Calculated properties

MoZn16Sn15Sb16As16 (#1); r2SCAN+rVV10; unit-cell volume (64 atoms): 1773 Å³; volume per atom: 27.70 Å³